Computed values

TiRhCu (Pnma) | r²SCAN | mean Bader basin volume (Ti): 9.4 Å³ | mean Bader basin volume (Rh): 18.9 Å³ | mean Bader basin volume (Cu): 13.0 Å³
Ag3Ga2Al2 (C2/m) | r²SCAN | mean Bader basin volume (Ag): 21.3 Å³ | mean Bader basin volume (Ga): 17.9 Å³ | mean Bader basin volume (Al): 12.6 Å³
Ca$_{11}$AlAs$_9$ (Iba2) | r²SCAN | mean Bader basin volume (Ca): 14.6 Å³ | mean Bader basin volume (Al): 8.7 Å³ | mean Bader basin volume (As): 38.7 Å³
Cr2FeNi9 (P4/mmm) | r²SCAN | mean Bader basin volume (Cr): 9.8 Å³ | mean Bader basin volume (Fe): 10.0 Å³ | mean Bader basin volume (Ni): 11.4 Å³
TlPd6Pa (P4/mmm) | r²SCAN | mean Bader basin volume (Pa): 17.4 Å³ | mean Bader basin volume (Pd): 16.8 Å³ | mean Bader basin volume (Tl): 18.4 Å³
Bi$_2$O$_2$Te (I4/mmm) | r²SCAN | mean Bader basin volume (Bi): 19.8 Å³ | mean Bader basin volume (O): 12.8 Å³ | mean Bader basin volume (Te): 36.7 Å³
CaHg$_2$ (P6/mmm) | r²SCAN | mean Bader basin volume (Ca): 14.9 Å³ | mean Bader basin volume (Hg): 30.4 Å³
Ti$_6$NiGe$_2$ (P-62m) | r²SCAN | mean Bader basin volume (Ti): 12.3 Å³ | mean Bader basin volume (Ni): 20.8 Å³ | mean Bader basin volume (Ge): 23.7 Å³
MgPd2 (Pnma) | r²SCAN | mean Bader basin volume (Mg): 5.4 Å³ | mean Bader basin volume (Pd): 20.2 Å³
RbNpO$_2$(CO$_3$) (Pmn2$_1$) | r2SCAN+U | mean Bader basin volume (Rb): 27.6 Å³ | mean Bader basin volume (Np): 15.7 Å³ | mean Bader basin volume (C): 3.4 Å³ | mean Bader basin volume (O): 16.6 Å³
Ta$_8$Nb$_5$ (P-1) | r²SCAN | mean Bader basin volume (Ta): 18.6 Å³ | mean Bader basin volume (Nb): 17.1 Å³
AgP3O9 (C2221) | r²SCAN | mean Bader basin volume (Ag): 13.9 Å³ | mean Bader basin volume (P): 2.9 Å³ | mean Bader basin volume (O): 15.2 Å³
Ag6TaNbTe8 (P-4m2) | r2SCAN+rVV10 | mean Bader basin volume (Ag): 23.6 Å³ | mean Bader basin volume (Ta): 17.6 Å³ | mean Bader basin volume (Nb): 17.0 Å³ | mean Bader basin volume (Te): 41.8 Å³
La$_8$AuGa$_2$ (C2/m) | r²SCAN | mean Bader basin volume (La): 30.1 Å³ | mean Bader basin volume (Au): 36.0 Å³ | mean Bader basin volume (Ga): 33.7 Å³
Ag$_8$Al$_3$ (C2/m) | r²SCAN | mean Bader basin volume (Ag): 18.4 Å³ | mean Bader basin volume (Al): 11.7 Å³
WPt (Amm2) | r²SCAN | mean Bader basin volume (W): 13.8 Å³ | mean Bader basin volume (Pt): 16.9 Å³
CaIrZnAl (Amm2) | r²SCAN | mean Bader basin volume (Ca): 14.3 Å³ | mean Bader basin volume (Ir): 33.3 Å³ | mean Bader basin volume (Zn): 18.8 Å³ | mean Bader basin volume (Al): 12.0 Å³
CaBiSc$_2$O$_6$ (R3) | r²SCAN | mean Bader basin volume (Ca): 12.1 Å³ | mean Bader basin volume (Bi): 16.4 Å³ | mean Bader basin volume (Sc): 8.5 Å³ | mean Bader basin volume (O): 14.3 Å³
Ca4FeAl5Si6O24(OH)2 (Pm) | r2SCAN+U | mean Bader basin volume (Ca): 12.1 Å³ | mean Bader basin volume (Fe): 7.8 Å³ | mean Bader basin volume (Al): 3.2 Å³ | mean Bader basin volume (H): 1.9 Å³ | mean Bader basin volume (Si): 2.8 Å³ | mean Bader basin volume (O): 14.0 Å³
Sc$_3$NiPt$_2$ (P4/mmm) | r²SCAN | mean Bader basin volume (Sc): 10.3 Å³ | mean Bader basin volume (Ni): 20.7 Å³ | mean Bader basin volume (Pt): 25.2 Å³
C$_{14}$H$_{12}$CdN$_4$O$_5$S$_2$ (C2/c) | r2SCAN+rVV10 | mean Bader basin volume (Cd): 15.5 Å³ | mean Bader basin volume (C): 9.6 Å³ | mean Bader basin volume (O): 17.8 Å³ | mean Bader basin volume (N): 16.5 Å³ | mean Bader basin volume (H): 4.5 Å³ | mean Bader basin volume (S): 30.7 Å³
Ca$_2$ScMn$_6$Si$_6$ (I4/mmm) | r²SCAN | mean Bader basin volume (Ca): 13.0 Å³ | mean Bader basin volume (Sc): 12.2 Å³ | mean Bader basin volume (Mn): 14.1 Å³ | mean Bader basin volume (Si): 21.5 Å³
Ca$_2$Cu (Pnma) | r²SCAN | mean Bader basin volume (Ca): 18.1 Å³ | mean Bader basin volume (Cu): 48.3 Å³
AsOF$_3$ (P1) | r2SCAN+rVV10 | mean Bader basin volume (As): 6.2 Å³ | mean Bader basin volume (O): 14.2 Å³ | mean Bader basin volume (F): 14.4 Å³
Na3La2ScTe6 (C2/m) | r2SCAN+rVV10 | mean Bader basin volume (Na): 10.2 Å³ | mean Bader basin volume (La): 23.3 Å³ | mean Bader basin volume (Sc): 12.4 Å³ | mean Bader basin volume (Te): 49.6 Å³
Sr$_3$Ag$_3$Zn (C2/m) | r²SCAN | mean Bader basin volume (Sr): 22.7 Å³ | mean Bader basin volume (Ag): 36.4 Å³ | mean Bader basin volume (Zn): 23.9 Å³
Sc$_2$CuIn (P4/mmm) | r²SCAN | mean Bader basin volume (Sc): 12.4 Å³ | mean Bader basin volume (Cu): 23.4 Å³ | mean Bader basin volume (In): 30.4 Å³
Ba$_4$Ga$_4$SnSe$_{12}$ (P-42$_1$c) | r2SCAN+rVV10 | mean Bader basin volume (Ba): 27.4 Å³ | mean Bader basin volume (Ga): 14.0 Å³ | mean Bader basin volume (Sn): 20.7 Å³ | mean Bader basin volume (Se): 34.9 Å³
Y3C4 (P4/mnc) | r²SCAN | mean Bader basin volume (Y): 14.4 Å³ | mean Bader basin volume (C): 15.6 Å³
Ba$_2$Cu$_3$CmO$_6$ (P4/mmm) | r2SCAN+U | mean Bader basin volume (Ba): 23.8 Å³ | mean Bader basin volume (Cu): 13.9 Å³ | mean Bader basin volume (Cm): 15.9 Å³ | mean Bader basin volume (O): 12.5 Å³
La$_2$MnPt$_6$B (R-3m) | r²SCAN | mean Bader basin volume (La): 20.4 Å³ | mean Bader basin volume (Mn): 11.8 Å³ | mean Bader basin volume (Pt): 21.4 Å³ | mean Bader basin volume (B): 5.4 Å³
CaMnF$_4$ (P4/nbm) | r2SCAN+U | mean Bader basin volume (Ca): 11.1 Å³ | mean Bader basin volume (Mn): 10.4 Å³ | mean Bader basin volume (F): 13.9 Å³